Simulation summary

We ran r2SCAN on a (131)-oriented surface of monoclinic Sc₆As₅Te (C2/m, no. 12) (Sc-terminated, with Sc₄As₅Te beneath) and found that its outer atoms move out from slab middle (Sc) is -0.17 Å.
When a (130)-oriented surface of orthorhombic Ti₃CuO (Cmcm, no. 63) (Cu-terminated, with 3 Ti beneath) is calculated with r2SCAN, the outer atoms move out from slab middle (Cu) is -0.16 Å.
We ran r2SCAN on a (010)-oriented surface of monoclinic KCr₅S₈ (C2/m, no. 12) (KCr₅S₈-terminated, with KCr₅S₈ beneath) and found that its outer atoms move out from slab middle (K) is 0.12 Å.
When a (201)-oriented surface of tetragonal YGa₆ (P4/nbm, no. 125) (terminated by a half-occupied layer of Ga, with a half-occupied layer of Ga and Ga beneath) is calculated with r2SCAN, the outer atoms move out from slab middle (Ga) is -0.78 Å.
When the (010) surface of Ag2SbBS4 (Pmn21) (ending in 2 Ag over 2 S) is calculated with r2SCAN, the outer atoms move out from slab middle (Ag) is -0.46 Å.
We ran r2SCAN on the (010) surface of AgBiZrS4 (Imma) (ending in half a plane of Bi over S) and found that its outer atoms move out from slab middle (Bi) is -0.11 Å.
We ran r²SCAN+U on a (110)-oriented surface of cubic V₂SiO₄ (Fd-3m, no. 227) (terminated by a half-occupied layer of V, with O beneath) and found that its outer atoms move out from slab middle (V) is -0.12 Å.
When the (331) surface of cubic Sr2Si (Fm-3m) (ending in Sr over Si) is calculated with r2SCAN, the outer atoms move out from slab middle (Sr) is -0.04 Å.
When a (31-2)-oriented surface of monoclinic manganese bismuth selenide (C2/m, no. 12) (Se-terminated, with Bi beneath) is calculated with r²SCAN+rVV10, the outer atoms move out from slab middle (Se) is 0.15 Å.
When the (10-10) surface of TbRhIn (P-62m) (ending in Tb over Rh) is calculated with r2SCAN, the outer atoms move out from slab middle (Tb) is -0.24 Å.
When the (130) surface of Zr3AsN (Cmcm) (ending in As over Zr) is calculated with r2SCAN, the outer atoms move out from slab middle (As) is 0.13 Å.
When a (01-1)-oriented surface of triclinic AgTiF₆ (P-1, no. 2) (F-terminated, with 2 F beneath) is calculated with r2SCAN, the outer atoms move out from slab middle (F) is -0.04 Å.
We ran r2SCAN on the (100) surface of Ti3P (P42/n) (ending in Ti over P and Ti) and found that its outer atoms move out from slab middle (Ti) is -0.19 Å.
We ran r2SCAN on a (01-18)-oriented surface of rhombohedral Ti₄C₃O (R-3m, no. 166) (Ti₄C₃O-terminated, with Ti₄C₃O beneath) and found that its outer atoms move out from slab middle (C) is 0.06 Å and its outer atoms move out from slab middle (O) is -0.07 Å.
When a (100)-oriented surface of cubic FeCo (Fd-3m, no. 227) (FeCo-terminated, with FeCo beneath) is calculated with r2SCAN, the outer atoms move out from slab middle (Fe) is -0.03 Å and the outer atoms move out from slab middle (Co) is -0.14 Å.
When a (010)-oriented surface of triclinic Ni₃Fe₄(PO₄)₆ (P-1, no. 2) (terminated by a half-occupied layer of O, with a half-occupied layer of O and FeO beneath) is calculated with r²SCAN+U, the outer atoms move out from slab middle (O) is -0.12 Å.
When a (001)-oriented surface of tetragonal SrNi₂Sb₂ (I4/mmm, no. 139) (terminated by a half-occupied layer of Sr, with Sb beneath) is calculated with r2SCAN, the outer atoms move out from slab middle (Sr) is -0.39 Å.
We ran r2SCAN on a (001)-oriented surface of monoclinic FeCr₂Se₄ (C2/m, no. 12) (Se-terminated, with Cr beneath) and found that its outer atoms move out from slab middle (Se) is 0.01 Å.
We ran r2SCAN on a (010)-oriented surface of gunningite (ZnSO₄·H₂O) (terminated by 2 O, with 2 H beneath) and found that its outer atoms move out from slab middle (O) is -0.09 Å.
When a (001)-oriented surface of orthorhombic Hf₂CuGe₄ (Cmcm, no. 63) (Hf₂CuGe₄-terminated, with Hf₂CuGe₄ beneath) is calculated with r2SCAN, the outer atoms move out from slab middle (Hf) is -0.16 Å and the outer atoms move out from slab middle (Cu) is -0.09 Å.
We ran r2SCAN on a (001)-oriented surface of monoclinic Mg₅Rh (C2/m, no. 12) (terminated by a half-occupied layer of Mg, with Mg and Mg beneath) and found that its outer atoms move out from slab middle (Mg) is 0.07 Å.
When a (001)-oriented surface of orthorhombic ZrCr₂ (Cmcm, no. 63) (terminated by a half-occupied layer of Cr, with Zr beneath) is calculated with r2SCAN, the outer atoms move out from slab middle (Cr) is -0.02 Å.
We ran r2SCAN on a (01-12)-oriented surface of rhombohedral ZnPdF₆ (R-3, no. 148) (F-terminated, with 2 F beneath) and found that its outer atoms move out from slab middle (F) is 0.07 Å.
When a (112)-oriented surface of tetragonal Ba₂Pd₃AuSb₄ (P-4m2, no. 115) (PdSb-terminated, with Ba₂PdAuSb₂ beneath) is calculated with r²SCAN+rVV10, the outer atoms move out from slab middle (Sb) is 0.00 Å and the outer atoms move out from slab middle (Pd) is -0.48 Å.
When the (001) surface of NbPtGe (Pnma) (ending in Nb over Ge) is calculated with r2SCAN, the outer atoms move out from slab middle (Nb) is -0.27 Å.
We ran r2SCAN on a (11-20)-oriented surface of wurtzite zinc(II) oxide (ZnO-terminated, with ZnO beneath) and found that its outer atoms move out from slab middle (Zn) is -0.23 Å and its outer atoms move out from slab middle (O) is 0.00 Å.
We ran r²SCAN+U on the (01-12) surface of BaCo2(PO4)2 (R-3) (ending in O over Co) and found that its outer atoms move out from slab middle (O) is 0.00 Å.
When a (010)-oriented surface of orthorhombic MnCo₃Ga₂ (Cmmm, no. 65) (Co-terminated, with Ga beneath) is calculated with r2SCAN, the outer atoms move out from slab middle (Co) is -0.04 Å.
When the (10-10) surface of Zr3O (P6322) (ending in Zr2O over 2 Zr) is calculated with r2SCAN, the outer atoms move out from slab middle (O) is -0.12 Å and the outer atoms move out from slab middle (Zr) is -0.14 Å.
We ran r2SCAN on a (001)-oriented surface of orthorhombic Ca₂Ir₅B₄ (Fmmm, no. 69) (terminated by a half-occupied layer of Ir, with Ca beneath) and found that its outer atoms move out from slab middle (Ir) is -0.10 Å.
We ran r2SCAN on the (100) surface of PdSi2 (Cmce) (ending in half a plane of Si over Pd) and found that its outer atoms move out from slab middle (Si) is -0.35 Å.
When a (110)-oriented surface of orthorhombic Dy₃GaS₆ (Cmc2₁, no. 36) (S-terminated, with Dy beneath) is calculated with r2SCAN, the outer atoms move out from slab middle (S) is -0.05 Å.